With r²SCAN+rVV10, we obtain for the hexagonal MoS<sub>2</sub> (0001)/SiO<sub>2</sub> (101) (P4<sub>1</sub>2<sub>1</sub>2) interface a work of separation of 0.42 J/m², a shortest distance across of 1.61 Å and an interface dipole of -1.94 eV.
Calculations on Fm-3m Co2FeAl(110) on R-3m LiPb(01-12) with r²SCAN+rVV10 yield a work of separation of 1.86 J/m², a shortest distance across of 2.54 Å and a contact potential of 0.947 eV.
With r²SCAN+rVV10, we obtain for the PtSe<sub>2</sub> (0001)/AlGaN<sub>2</sub> (110) [wurtzite (10-10)] interface (remark: this method failed a lab check: work of separation) a work of separation of 0.560 J/m².
Calculations on the Ag<sub>2</sub>F (10-10)/WC (10-10) interface with r²SCAN+rVV10 yield a work of separation of 1.68 J/m², a shortest distance across of 2.32 Å and a contact potential of -0.429 eV.
With r²SCAN+rVV10, we obtain for the Sn (101)/hexagonal NbN (10-10) interface, fit 2 a work of separation of 1.06 J/m², a shortest distance across of 2.22 Å and a contact potential of -1.17 eV.
Calculations on the ZnSe (110)/MoO<sub>3</sub> (100) interface with r²SCAN+rVV10 yield a work of separation of 0.299 J/m², a shortest distance across of 2.14 Å and an interface dipole of -0.791 eV.
With r²SCAN+rVV10, we obtain for the AgAlO<sub>2</sub> (10-10)/BaHfN<sub>2</sub> (001) interface a work of separation of 0.63 J/m², a shortest distance across of 2.15 Å and an interface dipole of 1.22 eV.
Calculations on P-3m1 CaMg2N2(10-11) on C2/c Ta2O5(110) with r²SCAN+rVV10 yield a work of separation of 2.05 J/m², a shortest distance across of 1.87 Å and an interface dipole of -0.925 eV.
With r²SCAN+rVV10, we obtain for the cadmium oxide (100)/potassium hexachloroplatinate (100) interface a work of separation of 0.302 J/m², a shortest distance across of 2.78 Å and an interface dipole of -0.117 eV.
Calculations on the Hf<sub>3</sub>Ge<sub>2</sub> (110)/ZnTiO<sub>3</sub> (10-14) interface with r²SCAN+rVV10 (remark: this method failed a lab check: work of separation) yield a work of separation of 2.77 J/m².
Calculations on the K2NiF4-structured Sr<sub>2</sub>TiO<sub>4</sub> (001)/TiAl (101) interface with r²SCAN+rVV10 (remark: this method failed a lab check: a work of adhesion's change between two substrates) yield a work of separation of 1.49 J/m², a work of adhesion (at most twice the metal's surface energy) of 1.49 J/m² and a contact angle of 106 degrees.
Calculations on the CuAl (001)/SnO (001) interface with r²SCAN+rVV10 (remark: this method failed a lab check: work of separation) yield a work of separation of 1.03 J/m².
Calculations on the NdCd (100)/CoSn (0001) interface, fit 2 with r²SCAN+rVV10 yield a work of separation of 3.09 J/m², a shortest distance across of 2.51 Å and a contact potential of -1.81 eV.
With r²SCAN+rVV10, we obtain for Pnma PtGe(001) on Fm-3m Cu(100) a work of separation of 2.54 J/m², a shortest distance across of 2.27 Å and a contact potential of 0.167 eV.
Calculations on F-43m CuCl(110) on P-4m2 Ga2AsP(112) [zincblende (110)], fit 2 with r²SCAN+rVV10 yield a work of separation of 1.01 J/m², a shortest distance across of 2.17 Å and an interface dipole of -0.03 eV.
Calculations on the TaO<sub>2</sub> (100)/PtO<sub>2</sub> (100) interface with r²SCAN+rVV10 (remark: this method failed a lab check: work of separation) yield a work of separation of 3.31 J/m².